DFT results

BaF<sub>2</sub>O<sub>7</sub>Si<sub>2</sub>Y<sub>2</sub>(10-3) (space group P-1, triclinic) (outermost layer half a layer of O, subsurface half a layer of O and F) was studied in r2SCAN, where its outward relaxation of surface O atoms relative to the slab center equals -0.33 Å. Within PBEsol, CrNi<sub>6</sub>W (space group Pmm2, orthorhombic) (-1% strain applied along the [010] axis) is found to have a longest Cr–neighbour distance in the first coordination sphere of 2.510 Å and an average transverse strain of 0.263 %. Within vdW-DF3-opt2, NiSi<sub>3</sub>Y (space group Cmmm, orthorhombic) is found to have an E<sub>form</sub> of -0.72 eV per atom. ordered In<sub>0.125</sub>Ga<sub>0.875</sub>N (space group Cm, monoclinic) was studied in r²SCANh, where its electronic contribution to the dielectric constant equals 5.38, its lowest optical phonon frequency at Γ equals 118 cm^-1 and its highest Γ-point phonon frequency including LO–TO splitting equals 741 cm^-1. In<sub>2</sub>O<sub>6</sub>Sr<sub>3</sub> (space group I4/mmm, tetragonal) (+1.5% (001) biaxial strain) was studied in HLE16, where its calculated min. direct gap equals 2.137 eV. Within OFR2, GaNiRhZn (space group F-43m, cubic) (+2.4% (110) biaxial strain) is found to have a volume of 12.8 Å3/atom. Within r²SCAN+rVV10, Pmc21 InGaN2(010) [wurtzite (10-10)] on Cm ScAl3N4(010) [wurtzite (11-20)] is found to have an interfacial work of separation of 1.86 J/m^2, a shortest interatomic distance across the interface of 1.54 Å and a potential step due to the interface dipole of 0.284 eV. Gd on Ca's site in CaF2 (space group Pnma) was studied in r²SCAN with HSE06 band edges, where its non-4f unpaired-electron count for net charge +1 equals 0.00, its non-4f unpaired-electron count for net charge 0 equals 1, its non-4f unpaired-electron count for net charge -1 equals 0.00 and its non-4f unpaired-electron count for net charge -2 equals 1. Within PBEsol, BeCdGeOS<sub>3</sub> (space group P1, triclinic) is found to have an E<sub>form</sub> of -0.91 eV per atom. CdHgMgTe<sub>3</sub> (space group P-4m2, tetragonal) was studied in PBEsol (remark: doubtful), where its one-third of the trace of the high-frequency dielectric tensor equals 9.351, its average lattice thermal conductivity at 300 K equals 1.504 W/m·K, its lattice thermal conductivity κ<sub>⊥</sub> (normal to c) at 300 K equals 1.731 W/m·K, its lattice thermal conductivity in the c direction at 300 K equals 1.050 W/m·K, its average lattice thermal conductivity of the isotopically pure crystal at 300 K equals 1.515 W/m·K and its direction-averaged n(0) equals 3.058. MnN<sub>2</sub>Sr (space group Cmce, orthorhombic) was studied in HSE06, where its calculated bandgap energy equals 0.86 eV. quartz-type boron arsenate (calculated at 600 K) was studied in r2SCAN, where its 50% thermal conductivity accumulation frequency at 100 nm grain size equals 83 cm^-1 and its 90% thermal conductivity accumulation frequency at 100 nm grain size equals 209 cm^-1. Within r2SCAN, CuNbO<sub>3</sub> (space group R-3, rhombohedral) is found to have an ab-plane effective electron mass of 2.4 m_e and an electron effective mass along c of 8.6 m_e. Within r2SCAN, ordered Ta<sub>1.5</sub>Nb<sub>3.5</sub>Pd<sub>8</sub> (space group Pmmm, orthorhombic) is found to have a ρ of 11.68 g/cm3, an E<sub>compound</sub> − E<sub>competing</sub> phases of 22 meV atom⁻¹, a cohesive energy (E<sub>coh</sub>) of 5.57 eV per atom and a density of states at the Fermi energy of 0.61 per eV per atom. La8As3PSe4 (space group C2) was studied in AM05 (remark: doubtful: it includes the strain energy of another functional's geometry), where its E<sub>form</sub> equals -1.84 eV per atom. NdPO<sub>4</sub>(001) grown on Ag<sub>3</sub>PS<sub>4</sub>(100) was studied in r²SCAN+rVV10, where its interfacial work of separation equals 0.78 J/m^2, its shortest interatomic distance across the interface equals 2.39 Å and its potential step due to the interface dipole equals -0.40 eV.